DFT results

We ran B3LYP on α-GeTe (+2% biaxial strain in the (0001) plane) and found that its calculated bandgap is 1.43 eV. In the lab, unstrained GeTe (R3m) shows an optical gap of 0.5 eV.
We ran r²SCAN+rVV10 on half-Heusler BiRhHf and found that its E_form is -0.74 eV per atom.
We ran DFT-r2SCAN on LiTiOF3 (Pna21) and found that its net spin moment is 0.00 Bohr magnetons per atom.
When interstitial H (Hᵢ) in BaSb₂O₆ (P3̄1m, No. 162) is calculated with the study of a defect (r²SCAN, against HSE06's band edges), the ΔE_f of the defect at midgap under optimal growth conditions for its formation is 0.07 eV.
When PaN2 (C2/m) is calculated with DFT-r2SCAN, the V/N is 13.2 Å^3/atom.
When ordered MnS₀.₅Se₀.₅ (P6̄m2, No. 187) (at 5 GPa) is calculated with PET-OMat-S (machine-learned potential), the V/N is 15.7 Å^3/atom.
When ordered Hf₀.₇₅Ti₀.₂₅O₂ (P2, No. 3) is calculated with r²SCANh, the calculated bandgap is 4.77 eV.
When Ru₄ThSb₁₂ (Im3̄, No. 204) is calculated with DFT-PBEsol, the average linear CTE at 300 K from full quasi-harmonic PBEsol calculations is 9.2 ppm/°C and the PBEsol percentage of the other modes' thermal expansion cancelled at 300 K by phonons that stiffen on expansion is 0.0 %.
When Ge3Si (P-4m2) (+3% uniaxial strain along [001]) is calculated with DFT-PBE, the total energy per atom referenced to zero strain is 6.280 meV per atom and the uniaxial normal stress (compression negative) is 2.957 GPa.
When CdMgSe2 (P3m1) is calculated with DFT (LDA), the V/N is 26.3 Å^3/atom.
We ran DFT-PBE on Ti₂PbBaO₆ (I4mm, No. 107) and found that its bulk modulus B_0 is 59 GPa.
When Ac2MgSnO6 (R-3) is calculated with DFT-r2SCAN, the calculated bandgap is 4.64 eV.